DFT results

HSE06 with spin-orbit coupling where it matters, at 300 K predicts that PtAsP (space group P213) has a HSE06 hole DOS mass of 0.87 m0.